Computed values

r2SCAN gives cubic boron nitride a hole polaron binding energy (Fröhlich model) of 104 meV and an electron polaron binding energy (Fröhlich model) of 75 meV.
r²SCAN+rVV10 on a learned potential's paths predicts that sodium hopping between interstitial positions in sodium tetrachlorogallate [#19] (ion charge: 1, path: the easiest) has an activation energy for migration of 0.16 eV.